Calculations on triclinic Ca3AlTi2Si3O14F (space group No. 2) with r2SCAN yield a Si–O nearest-neighbor distance of 1.63 Å, an Al–F nearest-neighbor distance of 1.84 Å, a Ti–O nearest-neighbor distance of 1.85 Å, a Ca–O nearest-neighbor distance of 2.25 Å and a Ca–F nearest-neighbor distance of 2.29 Å. With r2SCAN, we obtain for orthorhombic Ti3PdAl2 (space group No. 65) a Pd–Al nearest-neighbor distance of 2.70 Å and a first-neighbor distance r(Ti–Ti) of 2.73 Å. Calculations on orthorhombic Y3Pt2Ag (space group No. 65) with r2SCAN yield an Y–Pt nearest-neighbor distance of 2.99 Å and an Y–Ag nearest-neighbor distance of 3.06 Å. With r2SCAN, we obtain for cubic Tl4BiPa3O12 (space group No. 229) a Bi–O nearest-neighbor distance of 2.14 Å, a Pa–O nearest-neighbor distance of 2.17 Å and a Tl–O nearest-neighbor distance of 3.07 Å. With r2SCAN, we obtain for rhombohedral Zr4Ir3 (space group No. 166) a Zr–Ir nearest-neighbor distance of 2.77 Å. Calculations on monoclinic Sn2PO4 (space group No. 5) with r2SCAN+rVV10 yield a P–O nearest-neighbor distance of 1.54 Å and a Sn–O nearest-neighbor distance of 2.13 Å. With r2SCAN, we obtain for orthorhombic V4C2As (space group No. 62) a V–C nearest-neighbor distance of 2.01 Å and a V–As nearest-neighbor distance of 2.50 Å. Calculations on monoclinic Hf4Te5S (space group No. 12) with r2SCAN+rVV10 yield a Hf–S nearest-neighbor distance of 2.47 Å and a Hf–Te nearest-neighbor distance of 2.84 Å. Calculations on tetragonal NbNiPt14 (space group No. 123) with r2SCAN yield a Ni–Pt nearest-neighbor distance of 2.73 Å, a first-neighbor distance r(Pt–Pt) of 2.73 Å and a Nb–Pt nearest-neighbor distance of 2.74 Å. Calculations on Ag2NiF5 (space group Pbam) with r2SCAN+U yield a Ni–F nearest-neighbor distance of 2.01 Å and an Ag–F nearest-neighbor distance of 2.28 Å. With r2SCAN, we obtain for tetragonal La2Ir4CuP3 (space group No. 115) an Ir–P nearest-neighbor distance of 2.31 Å, an Ir–Cu nearest-neighbor distance of 2.44 Å and a La–Ir nearest-neighbor distance of 3.13 Å. With r2SCAN+rVV10, we obtain for orthorhombic BaHgS2 (space group No. 26) a Hg–S nearest-neighbor distance of 2.35 Å and a Ba–S nearest-neighbor distance of 3.16 Å.